orthorhombic ordered KBr0.25Cl0.75 [Cmmm]
functional: r2SCAN+rVV10
theoretical direct band gap: 5.40 eV

rhombohedral BaTiO3 (11-20)/BiScO3 (010) stack
functional: r2SCAN+rVV10 with HSE06 band edges
VBO (film − the substrate): -0.456 eV

SrPd2 (100) on top of InGa3N4 (010) [wurtzite (11-20)]
functional: r2SCAN+rVV10 with HSE06 band edges
remark: this method failed a lab check: a barrier's change between two metals on one substrate
electron injection barrier: 0.72 eV
hole injection barrier: 1.47 eV

orthorhombic CaCdMg2O4 [Cmmm], (001) plane strained biaxially by -1.5%
functional: GGA-PBEsol
cell volume per atom: 11.4 Å³/atom

RbAu3Se2 [P-3m1]
functional: r2SCAN+rVV10
theoretical direct gap Eg,dir with spin-orbit coupling included: 1.79 eV

MgSe (100)/GaAs (110) interface
functional: r2SCAN+rVV10
interface separation energy: 0.563 J/m²
shortest distance across the interface: 2.66 Å
interface dipole barrier: -0.923 eV

tetragonal B2Co5GaZn2 [P4/mbm]
functional: r²SCAN
bare intraband plasma frequency ħω_p: 3.61 eV
smallest principal Drude plasma energy ħω_p: 2.76 eV
energy of the lowest-lying plasmon: 16.51 eV
−ε′/ε″ (633 nm): 0.09
solar absorptance αs (opaque): 45 %
light transmittance τv of a 10 nm layer: 32 %

tetragonal B2FeTa2 [P4/mbm]
functional: r²SCAN
rms atomic displacement of tantalum per Cartesian direction at 298 K: 0.045 Å
rms atomic displacement of iron per Cartesian direction at 298 K: 0.055 Å
rms atomic displacement of boron per Cartesian direction at 298 K: 0.062 Å

cubic Pd6Pt7Y4 [Im-3m]
functional: r²SCAN
intraband plasma frequency: 3.01 eV
rms electron group velocity at EF: 4.56 ×10⁵ m/s
resistivity–mean free path product (ρλ): 26.0 ×10⁻¹⁶ Ω m²

monoclinic Cl4CsLiPu [P2_1/m]
functional: r2SCAN+rVV10 shifted to the HSE06 gap
theoretical onset energy in excess of the band gap Eg: 0.00 eV
photon energy hν at the 10 per micron onset of direct absorption: 1.34 eV
photovoltaic efficiency limit of a 0.5 μm film from direct optical transitions: 29.5 %

distorted antiperovskite AsCa3N
functional: r2SCAN+rVV10
bulk modulus B0: 67 GPa

rhombohedral ordered In0.75Ga0.25Sb0.25As0.75 [R3m], 4 GPa
functional: GGA-PBEsol
theoretical band gap: 0.00 eV

monoclinic Fe4GaV [C2/m]
functional: r²SCAN
m(V): -1.47 μB
m(Ga): -0.08 μB

Sr2Pd4Zn5 [Fmmm], In substituting for Zn (site 3 of 3), 1 in 15
functional: BEEF-vdW
density of states within about 0.4 eV of the Fermi energy: 0.375 states/eV per atom

Sc2NiGa [P4/mmm]
functional: r²SCAN
remark: metallic, and in good metals electrons carry most of the heat
B/G ratio: 2.18
speed of sound (longitudinal): 5.50 km s⁻¹
transverse sound velocity: 2.93 km s⁻¹
Debye sound velocity vD: 3.28 km s⁻¹
Debye temperature (ΘD): 378 K
amorphous limit of the lattice thermal conductivity: 0.95 W/mK

β-Ga2O3 (001) with a Co2Si overlayer
functional: r²SCAN
specific interfacial energy: 1.33 J/m²

monoclinic ordered Mg0.75Cd0.125Zn0.125O [C2/m], neutral interstitial fluorine atom, supercell size: 32 atoms
functional: HSE
theoretical width of the largest electronic gap close to EF: 3.583 eV
theoretical HOMO-LUMO gap: 3.583 eV
total spin moment per cell: 1 μB
largest local magnetic moment (spin contribution): 0.535 μB

Cs2LiScSb2 [Ibam]
functional: r2SCAN+rVV10
electron effective mass me* along the c direction: 0.97 m0
electron effective mass along the a axis: 1.4 m0
electron effective mass along the b axis: 3.8 m0

tetragonal Al2As4SnZn [I-4]
functional: r²SCAN
ΔEf: -0.44 eV/atom

MnIrPt6 [I4/mmm], +2.4% biaxial strain in the (001) plane, other dimensions held
functional: GGA-PBEsol
density of states within about 0.4 eV of the Fermi energy: 1.105 states/eV per atom
largest local magnetic moment (spin contribution): 4.029 μB
total energy per atom referenced to zero strain: 29.79 meV/atom
⟨σ∥⟩ (tension positive): 12.59 GPa

hexagonal Ga3Nb2Ni [P6_3/mmc]
functional: r²SCAN
niobium electric field gradient (Vzz): -2.43 ×10²¹ V/m²
Nb-site field-gradient asymmetry parameter: 0.00
magnitude of CQ(Nb): 18.8 MHz
highest ν_NQR(Nb): 3.14 MHz
nickel electric field gradient (Vzz): 1.32 ×10²¹ V/m²
Ni-site field-gradient asymmetry parameter: 0.00

tetragonal calcium hydride bromide (CaHBr) [P4/nmm], valence-band holes
functional: HSE06 with spin–orbit coupling
Seebeck coefficient at 900 K and a carrier concentration of 1e+18 cm⁻³: 781 μV K⁻¹
Seebeck coefficient at 900 K and a carrier concentration of 1e+19 cm⁻³: 583 μV K⁻¹
Seebeck coefficient at 900 K and a carrier concentration of 1e+20 cm⁻³: 389 μV K⁻¹
Seebeck coefficient at 900 K and a carrier concentration of 1e+21 cm⁻³: 216 μV K⁻¹

trigonal AsI6MgRb [P312], lithium at the magnesium position
functional: r2SCAN+rVV10 with HSE06 band edges
remark: further charges may be stable
E_ZPL (electron capture, initial charge 0): 2.02 eV
Franck–Condon relaxation energy on electron trapping by the 0 charge state: 1.16 eV
average phonon energy for electron capture in charge state 0: 15 meV
lower bound to the Huang-Rhys S factor for electron capture at a centre in charge state 0: 77.5
classical CC-diagram barrier to nonradiative electron trapping by a defect of charge 0: 0.16 eV
photoluminescence peak energy for radiative recombination of a conduction-band electron with the defect in charge state 0: 0.86 eV

Cs3Lu2Cl9 [R-3c]
functional: r2SCAN+rVV10
cv at 298 K: 0.313 J g⁻¹ K⁻¹

monoclinic CoMnO6Sc2 [P2_1/c]
functional: r2SCAN+U
energy above the ground-state hull: 33 meV/atom
calculated density: 4.97 g/cm^3

trigonal AcLi2NaSb2 [P-3m1]
functional: GGA-PBEsol
electron band mass: 0.32 m0

orthorhombic CGeSi2 [Pmc2_1], aluminum at the silicon position (site 1 of 4), 1 out of 16
functional: r2SCAN+SOC
density of states within about 0.4 eV of the Fermi energy: 0.098 states/eV per atom

PbZrO3/SrZr0.5Sn0.5O3 heterojunction, pseudomorphic on BaSnO3(001)
functional: a dielectric-dependent hybrid with spin–orbit coupling
VBO (first layer − the second layer): 1.398 eV
theoretical band gap Eg of the first layer: 3.521 eV
theoretical band gap Eg of the second layer: 6.462 eV

monoclinic CrNa2Se4V [P2/m]
functional: r2SCAN shifted to the HSE06 gap
refractive index nb at 589 nm: 2.53
n (λ = 589 nm, E nearly ⊥ ab): 2.75
refractive index for 589 nm light polarised at an angle of 6° to the a-axis: 2.88

Ca2Tl2N [P-3m1]
functional: rev-vdW-DF2
theoretical band gap: 0.00 eV

orthorhombic calcium plumbate (Ca2PbO4) [Pbam], evaluated at temperature T = 600 K
functional: r²SCAN
lattice thermal conductivity along the a axis: 3.0 W/mK
lattice thermal conductivity along the b axis: 3.1 W/mK
κL along c: 5.3 W/mK

rhombohedral ordered Cs0.8Rb0.2H [R-3m]
functional: HSE
theoretical band gap: 3.28 eV